Simulation summary

At the r2SCAN level, recoil-free γ-ray resonance absorption by tin-119 in AlPd$_{12}$Sn$_{3}$ (P4/mmm, no. 123) shows an average isomer shift relative to CaSnO$_{3}$ or SnO$_{2}$ of 1.70 mm/s.
At the r2SCAN with HSE06 band edges level, interstitial zirconium in Mg$_{6}$O$_{8}$Zr (Fm$\bar{3}$m, no. 225) (remark: further charges may be stable; The perfect crystal gains by a distortion that a defect or a carrier set off in another calculation, so it is probably unstable at 0 K, and these numbers are for the undistorted form) shows a (+4/+3) charge transition level above the VBM of 4.29 eV, a (+4/+3) charge transition level below the CBM of 1.92 eV, a (+3/+2) charge transition level above the VBM of 4.78 eV, a (+3/+2) charge transition level below the CBM of 1.44 eV, a (+2/+1) charge transition level above the VBM of 5.26 eV and a (+2/+1) charge transition level below the CBM of 0.96 eV.
According to PET-OMat, anharmonic (SCPH), at 300 K, on a structure that the potential relaxed and DFT didn't, Mg$_{2}$NSb (P6$_{3}$/mmc, no. 194) (temperature: 300) has an equilibrium volume at room temperature (SCPH, MLIP) of 17.55 Å³ per atom.
According to r2SCAN+rVV10, BaPdTe (P6$_{3}$/mmc, no. 194) has a G-modulus of 28.3 GPa, an E of 72.9 GPa, a transverse contraction ratio of 0.29, a crystallographic density D$_{x}$ of 7.13 g/cc, an incompressibility K of 55.3 GPa and an elastic anisotropy (universal index) of 0.21.
According to r2SCAN, ZrTi2Ga5 (I4/mmm) has a ρλ along the worst axis of 23.7 ×10⁻¹⁶ Ω m².
According to r2SCAN, TlAg7(P2O7)4 (P1) has a B$_{0}$ of 91 GPa.
At the SCAN level, ZrTa2Fe3 (P4/mmm) (no spin) shows an electronic DOS in a window of about ±0.4 eV centered on the Fermi energy of 0.888 states/eV per atom.
At the r2SCAN level, Sc4Nb2Sn3N3 (C2/c) shows a 3d orbital population per Sc atom (occupied states) of 1.8, a scandium 3d band centre (filled states only, Fermi level at zero) of -3.06 eV, a 4d orbital population per Nb atom (occupied states) of 4.0, a niobium 4d band centre (filled states only, Fermi level at zero) of -2.92 eV, a 5s orbital population per Sn atom (occupied states) of 1.4 and a tin 5s band centre (filled states only, Fermi level at zero) of -7.83 eV.